Simulation summary

Q: What does r2SCAN+rVV10 give for Ba<sub>3</sub>P<sub>2</sub>O<sub>8</sub>(0001) covered by BiTaO<sub>4</sub>(010)?
A: The interface separation energy is 0.71 J/m², the shortest distance across the interface is 2.78 Å and the interface dipole potential step ΔV is 0.55 eV.

Task: estimate the r2SCAN+rVV10 result for BP(110) covered by Ti<sub>2</sub>AlC(0001) (remark: this method failed a lab check: work of separation).
Answer: interface separation energy 4.14 J/m²

Q: What does r2SCAN+rVV10 give for Al<sub>2</sub>TiO<sub>5</sub>(010) covered by InSe(0001) [P6<sub>3</sub>/mmc]?
A: The interface separation energy is 0.30 J/m², the shortest distance across the interface is 3.11 Å and the interface dipole potential step ΔV is 0.04 eV.

Task: estimate the r2SCAN+rVV10 result for Tl(0001) on top of PdCoO<sub>2</sub>(01−12).
Answer: work of interfacial separation per unit area 1.18 J/m², work of adhesion (limited to the metal's work of cohesion) 0.94 J/m², Young–Dupré contact angle 0 deg and interfacial distance 2.01 Å

Q: What does r2SCAN+rVV10 give for CeO<sub>2</sub>(110) covered by CdTe(110)?
A: The interface separation energy is 0.50 J/m², the shortest distance across the interface is 2.23 Å and the interface dipole potential step ΔV is 1.94 eV.

Q: What does r2SCAN+rVV10 give for Fm-3m NdTe(100) on Fm-3m NbN(100)?
A: The interface separation energy is 1.13 J/m², the shortest distance across the interface is 2.44 Å and the Φ(NdTe) − Φ(NbN) is 0.194 eV.

Q: What does r2SCAN+rVV10 give for ZnTe(110) covered by Nb<sub>5</sub>Ge<sub>3</sub>(110) (remark: this method failed a lab check: work of separation)?
A: The interface separation energy is 1.83 J/m².

Task: estimate the r2SCAN+rVV10 result for Te(10-10) covered by SrGa<sub>2</sub>Te<sub>4</sub>(010).
Answer: interface separation energy 0.33 J/m², shortest distance across the interface 3.18 Å and interface dipole potential step ΔV -0.51 eV

Q: What does r2SCAN+rVV10 give for SnO<sub>2</sub>(100) covered by V<sub>3</sub>B<sub>2</sub>(201) (remark: this method failed a lab check: work of separation)?
A: The interface separation energy is 3.74 J/m².

Q: What does r2SCAN+rVV10 give for ZnSe(111)A covered by Ti<sub>4</sub>O<sub>5</sub>(100) (remark: this method failed a lab check: work of separation)?
A: The interface separation energy is 1.54 J/m².

Q: What does r2SCAN+rVV10 give for P6/mmm YSi2(10-10) on I4/mmm Bi2O2Te(112), fit 3 (remark: this method failed a lab check: work of separation)?
A: The interface separation energy is 0.651 J/m².

Q: What does r2SCAN+rVV10 give for hexagonal MoTe<sub>2</sub>(0001) covered by rhombohedral MoS<sub>2</sub>(0001)?
A: The interface separation energy is 0.327 J/m², the shortest distance across the interface is 3.67 Å and the interface dipole potential step ΔV is 0.114 eV.

Q: What does r2SCAN+rVV10 give for Ti<sub>2</sub>AlN(10-10) covered by PtSb(10-11)?
A: The interface separation energy is 2.61 J/m², the shortest distance across the interface is 2.12 Å and the Φ(PtSb) − Φ(Ti<sub>2</sub>AlN) is 0.970 eV.

Q: What does r2SCAN+rVV10 give for Cu<sub>3</sub>VSe<sub>4</sub>(110) covered by YScO<sub>3</sub>(100)?
A: The interface separation energy is 1.08 J/m², the shortest distance across the interface is 1.86 Å and the interface dipole potential step ΔV is -0.0536 eV.

Q: What does r2SCAN+rVV10 give for YMg(100) covered by V<sub>3</sub>Sn(100)?
A: The interface separation energy is 2.66 J/m², the shortest distance across the interface is 2.65 Å and the Φ(V<sub>3</sub>Sn) − Φ(YMg) is 0.63 eV.

Q: What does r2SCAN+rVV10 give for Ca<sub>2</sub>Ta<sub>2</sub>O<sub>7</sub>(110) covered by Cu<sub>2</sub>SnTe<sub>3</sub>(010) (remark: this method failed a lab check: work of separation)?
A: The interface separation energy is 0.31 J/m².

Q: What does r2SCAN+rVV10 give for CaPdF<sub>6</sub>(01-12) covered by monoclinic HfZrO<sub>4</sub>(102) [ferroelectric hafnia (210)]?
A: The interface separation energy is 1.08 J/m², the shortest distance across the interface is 2.13 Å and the interface dipole potential step ΔV is -0.74 eV.

Q: What does r2SCAN+rVV10 give for CdZnTe<sub>2</sub>(100) [zincblende (110)] covered by InGaSb<sub>2</sub>(112) [zincblende (110)], lattice match 3?
A: The interface separation work (W<sub>sep</sub>) is 0.96 J/m², the minimum film–substrate interatomic distance is 2.61 Å and the interfacial dipole shift is -0.15 eV.

Q: What does r2SCAN+rVV10 give for Ti<sub>3</sub>O(0001) covered by YIr<sub>2</sub>(111)?
A: The interface separation energy is 4.34 J/m², the shortest distance across the interface is 2.54 Å and the Φ(YIr<sub>2</sub>) − Φ(Ti<sub>3</sub>O) is -1.04 eV.

Q: What does r2SCAN+rVV10 give for HfIr<sub>3</sub>(100) covered by Li(100)?
A: The interface separation energy is 3.37 J/m², the shortest distance across the interface is 2.56 Å and the Φ(Li) − Φ(HfIr<sub>3</sub>) is -2.19 eV.

Task: estimate the r2SCAN+rVV10 result for CuPd(110) on top of AlN(11−20) (remark: this method failed its lab check).
Answer: work of interfacial separation per unit area 2.25 J/m², work of adhesion (limited to the metal's work of cohesion) 2.25 J/m² and Young–Dupré contact angle 81 deg

Q: What does r2SCAN+rVV10 give for Fm-3m La(100) on I-42d CuGaSe2(101) (remark: this method failed a lab check: work of separation)?
A: The interface separation energy is 2.13 J/m².

Q: What does r2SCAN+rVV10 give for PdTe(0001) covered by Y<sub>5</sub>Ge<sub>3</sub>(0001)?
A: The interface separation energy is 3.14 J/m², the shortest distance across the interface is 2.42 Å and the Φ(Y<sub>5</sub>Ge<sub>3</sub>) − Φ(PdTe) is -2.29 eV.

Q: What does r2SCAN+rVV10 give for Im-3m Li(110) on P21/m TaSe3(001)?
A: The interface separation energy is 1.83 J/m², the shortest distance across the interface is 2.46 Å and the Φ(Li) − Φ(TaSe<sub>3</sub>) is -2.37 eV.

Task: estimate the r2SCAN+rVV10 result for I-42d MgGeAs2(100) on Pmc21 AlInN2(100) [wurtzite (11-20)].
Answer: interface separation energy 1.61 J/m², shortest distance across the interface 1.93 Å and interface dipole potential step ΔV 1.46 eV

Task: estimate the r2SCAN+rVV10 result for Pm-3m Sr3BiN(100) on Cmce Bi2TeO6(010).
Answer: interface separation energy 1.68 J/m², shortest distance across the interface 2.10 Å and interface dipole potential step ΔV -3.13 eV

Task: estimate the r2SCAN+rVV10 result for MoSe<sub>2</sub>(0001) covered by Mo<sub>2</sub>B(001) (remark: this method failed a lab check: work of separation).
Answer: interface separation energy 1.73 J/m²

Q: What does r2SCAN+rVV10 give for InSb(110) covered by BaAl<sub>2</sub>O<sub>4</sub>(0001), lattice match 2?
A: The interface separation energy is 0.559 J/m², the shortest distance across the interface is 2.29 Å and the interface dipole potential step ΔV is -0.523 eV.

Task: estimate the r2SCAN+rVV10 result for La(111) on top of HfN(110).
Answer: work of interfacial separation per unit area 3.30 J/m², work of adhesion (limited to the metal's work of cohesion) 1.70 J/m², Young–Dupré contact angle 0 deg and interfacial distance 2.21 Å

Q: What does r2SCAN+rVV10 give for FePt(001) covered by ZrB<sub>12</sub>(100), lattice match 3?
A: The interface separation energy is 4.39 J/m², the shortest distance across the interface is 2.10 Å and the Φ(ZrB<sub>12</sub>) − Φ(FePt) is -0.378 eV.

Task: estimate the r2SCAN+rVV10 result for I41/amd HfSiO4(100) on F-43m InP(110).
Answer: interface separation energy 0.944 J/m², shortest distance across the interface 2.24 Å and interface dipole potential step ΔV 0.265 eV

Q: What does r2SCAN+rVV10 give for Fm-3m NiSi2(110) on P63/mmc MoTe2(0001) (remark: this method failed a lab check: work of separation)?
A: The interface separation energy is 0.416 J/m².